First-principles data

GGA-PBEsol gives Na2HgSnS2Te2 [#42] a cell volume (Z = 4) of 1019 Å³.
GGA-PBEsol gives Sn3Ge6Si [R3m] a cell volume (hexagonal axes) of 778.7 Å³ and a number of formula units Z of 3.
GGA-PBEsol gives Pu3Al [#99] a cell volume of 78.17 Å³ and a number of formula units Z of 1.
GGA-PBEsol predicts that ferroelectric LiNbO3 [#161] has a cell volume (hexagonal axes) of 315.2 Å³ and a number of formula units Z of 6.
r²SCAN predicts that RbZnP3O9 [#146] has a cell volume (hexagonal axes) of 669.5 Å³ and a number of atoms in the cell of 42.
r²SCAN gives Sr3GaIrO7 [#8] a cell volume of 632.6 Å³ and a number of formula units Z of 4.
rigid-ion Morse (force field) predicts that cubic Sc2O3 [Ia-3] has a cell volume of 962.9 Å³ and a number of formula units Z of 16.
r²SCAN gives K2AgSb3O9 [#201] a cell volume (Z = 4) of 865.2 Å³.
GGA-PBEsol gives In2Te5 [#87] a cell volume (Z = 2) of 465.1 Å³ and a volume per atom of 33.22 Å³.
HISS predicts that NiPt3Al8 [Pm-3m] has a cell volume (Z = 1) of 197.9 Å³.
r²SCAN gives BaLa5Hf12N18 [#12] a cell volume (72 atoms) of 974.9 Å³ and a volume per atom of 13.54 Å³.
r2SCAN+rVV10 gives CsFeBr4 [#2] a cell volume (Z = 2) of 413.5 Å³.
r2SCAN+D3(BJ) gives RbAgF5 [#12] a cell volume (14 atoms) of 216.8 Å³ and a volume per atom of 15.49 Å³.
r²SCAN predicts that InBi2 [P4/nmm] has a cell volume of 192.4 Å³ and a number of formula units Z of 2.
LDA predicts that Mo2SeS3 [P3m1] has a cell volume of 104.9 Å³ and a number of formula units Z of 1.
HSE gives La2PtZnN [#123] a cell volume of 103.5 Å³ and a number of formula units Z of 1.
r2SCANh gives trigonal Te [#152] a cell volume (3 atoms) of 112.2 Å³.
PET-OMat-S (machine-learned potential) predicts that tetragonal CuMnAs [#129] has a cell volume (6 atoms) of 86.49 Å³ and a volume per atom of 14.42 Å³.
r²SCAN predicts that Na2Cu2CrTe4 [#12] has a cell volume (Z = 2) of 442.8 Å³.
optB88-vdW gives TaPtTe4 [#10] a cell volume (Z = 1) of 175.5 Å³.
r2SCAN+U gives Gd2VO5 [#14] a cell volume (32 atoms) of 449.9 Å³.
vdW-DF-cx predicts that LiFePO4 [Pnma] has a cell volume of 287.8 Å³ and a number of atoms in the cell of 28.
rev-vdW-DF2 predicts that Ag2CrO4 [#62] has a cell volume of 386.4 Å³ and a number of atoms in the cell of 28.
GGA-PBEsol predicts that CdCN2 [#166] has a cell volume (hexagonal axes) of 157.3 Å³, a number of formula units Z of 3 and a volume per atom of 13.11 Å³.
vdW-DF-cx predicts that B1 PbTe has a cell volume (8 atoms) of 275.0 Å³.
GGA-PBE gives wurtzite InN [P63mc] a cell volume (4 atoms) of 63.95 Å³ and a volume per atom of 15.99 Å³.
r²SCAN predicts that LiTiAl6 [#225] has a cell volume (32 atoms) of 499.2 Å³.
r²SCAN predicts that Sc2ZrN3 [#12] has a cell volume of 278.2 Å³ and a number of formula units Z of 4.
LDA predicts that Al5GaN4AsP [#143] has a cell volume (12 atoms) of 161.7 Å³ and a volume per atom of 13.47 Å³.
r2SCAN+D4 predicts that Ge2Si4As [#164] has a cell volume of 302.3 Å³ and a number of atoms in the cell of 14.
HSE gives CdAlBiTe [#8] a cell volume (Z = 2) of 268.1 Å³.
rev-vdW-DF2 gives NiO [#129] a cell volume (4 atoms) of 41.43 Å³.